| crystal | space group | theory | remark | result |
|---|---|---|---|---|
| ScHf₂Pd₄Si₄ | Immm | r²SCAN | - | interband ε2 (0.5 eV) 37; interband ε2 (0.75 eV) 20; interband ε2 (1 eV) 19; interband ε2 (1.25 eV) 21; interband ε2 (1.5 eV) 23; interband ε2 (2 eV) 19 |
| Y₂CoPt₄Ge₃ | P4̄m2 | r2SCAN + spin-orbit coupling | - | orbital moments (spins along c, Co) 0.068 μB; orbital moments (spins along a, Y) 0.000 μB; orbital moments (spins along a, Co) 0.068 μB |
| Fr₂MoOF₅ | I4mm | r2SCAN+U | - | site moments (Mo) 0.46 μB; site moments (O) -0.09 μB |
| Pb4Zr3TiO12 | Pm | r2SCANh | - | calculated band gap 3.98 eV |
| CdGa₂O₄ | P4̄2m | LDA | - | mean electronic relative permittivity 4.027; long-wavelength refractive index (mean over directions) 2.007; birefringence (extraordinary less ordinary index) -0.037 |
| F-43m CdS(110) on C2/c Al2Ge2O7(110) | - | r2SCAN+rVV10 | - | work of separation 0.705 J/m²; shortest distance across 2.19 Å; interface dipole -0.416 eV |
| orthorhombic BaSiN₂(010)/cubic sodium chloride (110) interface | - | r2SCAN+rVV10 with HSE06 band edges | - | valence offset (film less substrate) 3.92 eV; conduction offset (film less substrate) 1.37 eV |
| Sr₂CaIn₂Sb₄ | C2/m | r2SCAN+rVV10 | - | states at Fermi level with spin-orbit coupling 0.09 per eV per atom |
| Al₃Si | Pm3̄m | r²SCAN | - | density 2.95 g/cm³; cohesive energy 3.71 eV/atom; states at Fermi level 0.363 per eV per atom |
| Hf5Si3 | P63/mcm | r²SCAN | - | plasma energy 3.0 eV; root mean square Fermi speed 0.43 ×10⁶ m/s; coupling weighted logarithmic mean phonon energy 16 meV; coupling weighted root mean square phonon energy 20 meV; lambda times mean square phonon energy 110 meV²; phonon energy below which half of lambda lies 14 meV |
| glassy Fe₀.₅₉Co₀.₂₁Hf₀.₂ | - | r²SCAN | a learned potential made the glass | density 9.918 g/cm³; mean coordination 12.44; mean bond length 2.680 Å; formation energy -0.006 eV/atom |
| MgRh₆Si₄ | P6̄m2 | r²SCAN | - | absorption of a small sphere in water (400 to 700 nm) 15 μm²/μm³; absorption of a small sphere in water (700 to 1350 nm) 4.9 μm²/μm³ |